DFT results

We ran optB86b-vdW on Ga6SnIO13F3 (Cm) and found that its ρ is 5.92 g cm⁻³ and its energy relative to the most stable decomposition products is 50 meV/atom.
When ThMg (P4/nmm) is calculated with r2SCAN, the ρ is 7.55 g cm⁻³, the energy relative to the most stable decomposition products is 36 meV/atom, the E_coh is 3.79 eV per atom and the DOS at E_F is 0.72 per eV per atom.
When Hf2MnAl3 (R-3m) is calculated with r2SCAN, the ρ is 8.06 g cm⁻³, the energy relative to the most stable decomposition products is 8 meV/atom, the E_coh is 4.94 eV per atom and the DOS at E_F is 0.67 per eV per atom.
When Ni3GaTe2 (R3m) is calculated with r2SCAN+rVV10, the ρ is 7.55 g cm⁻³, the energy relative to the most stable decomposition products is 5 meV/atom, the E_coh is 4.10 eV per atom and the DOS at E_F is 0.61 per eV per atom.
When Hf3NiRh2 (P4/mmm) is calculated with PBEsol, the ρ is 13.49 g cm⁻³, the ⟨d_NN⟩ is 2.757 Å, the lattice parameter a is 3.197 Å, the length of lattice vector c is 9.633 Å and the ⟨d⟩ from the Ni site to its 8 NNs is 2.740 Å.
We ran r2SCAN on CaMo3P (P-3m1) and found that its ρ is 6.28 g cm⁻³, its energy relative to the most stable decomposition products is 54 meV/atom, its E_coh is 4.96 eV per atom and its DOS at E_F is 0.32 per eV per atom.
We ran r2SCAN on GaSn7 (P-43m) and found that its ρ is 5.57 g cm⁻³, its energy relative to the most stable decomposition products is 27 meV/atom, its E_coh is 3.14 eV per atom and its DOS at E_F is 0.31 per eV per atom.
We ran r2SCAN on cobaltic oxide (Fddd) and found that its ρ is 6.02 g cm⁻³, its energy relative to the most stable decomposition products is 119 meV/atom and its E_coh is 4.80 eV per atom. In the lab, Co2O3 (phase not stated) shows a density of 5.18 g/cm³ (given as specific gravity).
We ran r2SCAN+rVV10 on NaNbO2 (P63/mmc) and found that its ρ is 5.69 g cm⁻³, its energy relative to the most stable decomposition products is -101 meV/atom and its E_coh is 5.92 eV per atom.
We ran r2SCAN on O1-cobalt dioxide and found that its ρ is 4.92 g cm⁻³ and its E_coh is 4.47 eV per atom.
We ran r2SCAN on Ca2Pd4Ge3 (Cmce) and found that its ρ is 7.43 g cm⁻³, its energy relative to the most stable decomposition products is 52 meV/atom, its E_coh is 4.29 eV per atom and its DOS at E_F is 0.42 per eV per atom.
We ran r2SCAN+rVV10 on melt-quenched amorphous Si0.5Al0.38B0.12OxNy (N/(N+O) = 0.32) (remark: a learned potential made the glass) and found that its mass density is 2.785 g cm⁻³, its Young's modulus is 137.209 GPa, its avg. CN of cations is 3.992, its avg. bond length is 1.714 Å and its energy of formation is -2.323 eV per atom.
We ran r2SCAN on weberite-type calcium pyroantimonate and found that its ρ is 5.17 g cm⁻³, its energy relative to the most stable decomposition products is -81 meV/atom and its E_coh is 5.01 eV per atom.
We ran r2SCAN on GePb5C2 (R3m) and found that its ρ is 9.199 g cm⁻³, its ⟨d_NN⟩ is 2.494 Å, its lattice parameter a is 3.721 Å, its length of lattice vector c is 51.17 Å and its first-shell ⟨d⟩ at the Pb site is 2.934 Å.
We ran r2SCAN on Ti10C9Sb2 (P-3m1) and found that its ρ is 5.37 g cm⁻³, its energy relative to the most stable decomposition products is 2 meV/atom, its E_coh is 6.63 eV per atom and its DOS at E_F is 0.22 per eV per atom.
When Fe2Al4Si5O18 (Cccm) is calculated with r2SCAN+U, the ρ is 2.72 g cm⁻³ and the energy relative to the most stable decomposition products is 6 meV/atom. In experiments on it, the density is 2.77 g/cm³ (sekaninaite, orthorhombic).